Computed values

## GdScS3 [Pnma]
DFT (r2SCAN) results
unit-cell volume (Z = 4): 431.2 Å³
volume per atom: 21.56 Å³

## HfGeO4 [I-4m2]
PET-OMat-S (machine-learned potential) results
unit-cell volume (Z = 2): 151.3 Å³

## Hg5SeTe4 [I-4]
DFT (LDA) results
unit-cell volume: 648.6 Å³
number of formula units Z: 2

## Ba2Ca2Au4AsP3 [Cm]
PET-OMAD-S (machine-learned potential) results
unit-cell volume (24 atoms): 548.6 Å³
volume per atom: 22.86 Å³